{"compound": "tetragonal GaHf4Rh", "space_group": "I422, no. 97", "method": "r2SCAN", "R at λ = 450 nm [%]": 47, "R at λ = 550 nm [%]": 53, "R at λ = 633 nm [%]": 62, "R at λ = 650 nm [%]": 64}
{"compound": "tetragonal Ag3Al4InLa2", "space_group": "P-4m2, no. 115", "method": "r2SCAN", "optical absorption per unit volume of a small spherical particle in water between 400 and 700 nm [μm²/μm³]": 17, "optical absorption per unit volume of a small spherical particle in water between 700 and 1350 nm [μm²/μm³]": 7.1}
{"compound": "NbRuNiCu", "space_group": "Pmmm", "method": "PBEsol", "Debye temperature from elastic constants [K]": 457.8}
{"compound": "monoclinic CuP2", "space_group": "P2_1/c, no. 14", "experiment": "formation enthalpy -29 kcal/mol (298 K)", "method": "revPBE", "formation enthalpy [eV atom⁻¹]": -0.11}
{"compound": "rhombohedral C2HfTi", "space_group": "R-3m, no. 166", "method": "r2SCAN, intrinsic part, bands filled at 300 K", "collinear spin Hall conductivity from r2SCAN with spins parallel to the spin current [ħ/e S/cm]": 4, "spin Hall conductivity (r2SCAN) [ħ/e S/cm]": -300}
{"compound": "CaSn2F6", "space_group": "P-1", "system": "O on F's site, site 2i at 0.41 0.94 0.11, in the growth that favours it most", "method": "r2SCAN+rVV10 with HSE06 band edges", "formation energy in the +1 charge state with the Fermi level at the valence band maximum [eV]": -0.12, "formation energy in the 0 charge state with the Fermi level at the valence band maximum [eV]": 1.78, "formation energy in the -1 charge state with the Fermi level at the valence band maximum [eV]": 2.84}
{"compound": "tetragonal AsOYZn", "space_group": "P4/nmm, no. 129", "system": "Y-on-Zn antisite, optimal growth conditions for forming the defect", "method": "r2SCAN with HSE06 band edges", "formation energy with the Fermi level at midgap [eV]": 2.61}
{"compound": "monoclinic GaLa2N3", "space_group": "C2/c, no. 15", "method": "r2SCAN shifted to the HSE06 gap", "RI (long-wavelength limit)": 2.65, "optical dielectric constant": 7.04, "n(589 nm)": 2.83, "zero-frequency electronic birefringence Δn(0)": 0.146, "optical anisotropy Δn (589 nm)": 0.185, "V-number": 11}
{"compound": "rhombohedral Al3In2P3Sb2", "space_group": "R3m, no. 160", "system": "lattice fixed to that of Ga2Al3P3Sb2", "method": "PET-OMAD-S (machine-learned potential)", "remark": "without LO-TO splitting", "highest-frequency Γ mode without LO–TO splitting [1/cm]": 463}
{"compound": "hcp Y", "space_group": "P6_3/mmc, no. 194", "experiment": "a = 3.648, c = 5.732 Å (hcp)", "method": "optB86b-vdW", "lattice constant a [Å]": 3.616, "lattice parameter c [Å]": 5.609}
{"compound": "Sr5VSb4", "space_group": "R3", "method": "r2SCAN", "theoretical bandgap [eV]": 0.56}
{"compound": "tetragonal AsTa", "space_group": "I4_1md, no. 109", "method": "r2SCAN", "net magnetic moment μ [μ_B/atom]": 0.00}
{"compound": "rhombohedral Ba2NF (10-14)/tetragonal AlInAs2 (100) [zincblende (110)] stack", "method": "r2SCAN+rVV10", "ideal work of separation (W_sep) [J/m^2]": 0.84, "shortest nearest-neighbor distance across the interface [Å]": 1.80, "interface dipole barrier [eV]": -2.09}
{"compound": "orthorhombic AlBa2BiS5", "space_group": "Pnma, no. 62", "method": "r2SCAN+rVV10", "sulfur 3p occupation number per atom": 5.0, "VBM-referenced center of mass of the occupied S 3p partial DOS [eV]": -1.47}
{"compound": "Sr13Al6Si8O", "space_group": "C2/m", "system": "neutral O vacancy, O-rich", "method": "r2SCAN", "defect formation energy [eV]": 6.16}
{"compound": "rhombohedral AsBiLu2", "space_group": "R-3m, no. 166", "system": "lattice fixed to that of La2AsBi", "method": "PBEsol", "lowest ω_opt(Γ) (< 0 if imaginary) [1/cm]": 43.86}
{"compound": "La2BiInO7", "space_group": "Imma", "method": "r2SCAN with spin–orbit coupling", "intrinsic carrier concentration at 900 K [per cm³]": 1.6e+16}
{"compound": "tetragonal Fr3RbSe2", "space_group": "P-4m2, no. 115", "method": "r2SCAN+rVV10", "average atomic basin volume of francium from Bader analysis [Å3]": 45.9, "average atomic basin volume of rubidium from Bader analysis [Å3]": 32.3, "average atomic basin volume of selenium from Bader analysis [Å3]": 50.8}
{"compound": "pseudowollastonite (CaSiO3)", "space_group": "C2/c", "system": "(010) surface, ending in Ca4Si2O10 over 2 Si, from the bulk band edges", "method": "r2SCAN", "surface EA [eV]": 1.34}
{"compound": "Mo3S9SeW2", "system": "neutral S vacancy (site 8 of 9) in a sheet, simulation box of 30 atoms", "method": "optB86b-vdW", "remark": "doubtful", "EA [eV]": 4.77}
{"compound": "tetragonal Ag2FeGeS4", "space_group": "I-4, no. 82", "method": "r2SCAN", "zz component of the Fe electric-field-gradient tensor in its principal axis system [×10²¹ V/m²]": 13.5, "η of the EFG at Fe": 0.01, "zz component of the Ge electric-field-gradient tensor in its principal axis system [×10²¹ V/m²]": -0.44, "η of the EFG at Ge": 0.08, "Ge NQCC (absolute value) [MHz]": 2.07, "highest nuclear quadrupole resonance frequency of germanium [MHz]": 0.344}
{"compound": "tetragonal BaGe3Pd", "space_group": "I4mm, no. 107", "method": "r2SCAN", "remark": "metallic, and in good metals electrons carry most of the heat", "electronic thermal conductivity from the Wiedemann–Franz law at 300 K [W/mK]": 33, "bulk-to-shear modulus ratio": 1.98, "P-wave velocity VP [km s⁻¹]": 4.21, "transverse speed of sound [km s⁻¹]": 2.32, "average acoustic velocity [km s⁻¹]": 2.58, "ΘD [K]": 275, "minimum phonon thermal conductivity [W/mK]": 0.63}
{"compound": "orthorhombic HfIrO6Pt", "space_group": "Pmn2_1, no. 31", "method": "r2SCAN", "remark": "the magnetic order is undecided", "net magnetic moment μ [μ_B/atom]": 0.11}
{"compound": "tetragonal Sb3SiTi2", "space_group": "P-4m2, no. 115", "method": "r2SCAN", "N(EF) including spin-orbit coupling [per eV per atom]": 0.36}
{"compound": "orthorhombic HgMg2SSe2", "space_group": "Cmc2_1, no. 36", "method": "PBEsol", "conduction-band effective mass [m_0]": 0.17}
{"compound": "Ba2CuO2Br", "space_group": "R-3m", "method": "r2SCAN+rVV10", "u_rms,∥c(Br, 298 K) [Å]": 0.116, "rms displacement of Br perpendicular to c at 298 K [Å]": 0.138}
{"compound": "trigonal CeF6NaNi", "space_group": "P-31c, no. 163", "method": "r2SCAN+U", "energy above hull (E_hull) [meV per atom]": 123, "theoretical density [g/cm3]": 4.36}
{"compound": "Pm-3m SrMg(110) on P2/c ZnWO4(110)", "method": "r2SCAN+rVV10 with HSE06 band edges", "remark": "this method failed a lab check: a barrier's change between two metals on one substrate", "electron barrier height [eV]": 0.215, "hole barrier height [eV]": 4.13}
{"compound": "tetragonal C4MoTa4", "space_group": "I4/m, no. 87", "method": "r2SCAN", "real part of the relative permittivity at 633 nm": 3.4, "imaginary part of the dielectric constant at a wavelength of 633 nm": 23}
{"compound": "SrCaZnF6", "space_group": "P-31c", "method": "HSE06", "theoretical bandgap [eV]": 7.79}
{"compound": "monoclinic Cu2GeSTe3Zn", "space_group": "Cm, no. 8", "system": "+3.6% [010] uniaxial strain", "method": "PET-OMAD-S (machine-learned potential)", "remark": "without LO-TO splitting", "highest-frequency Γ mode without LO–TO splitting [1/cm]": 302}
{"compound": "tetragonal CdSnTe4Tl2", "space_group": "I-42m, no. 121", "method": "r2SCAN and r2SCAN+rVV10", "ordinary refractive index": 3.363, "index of refraction for c-polarized light": 3.529}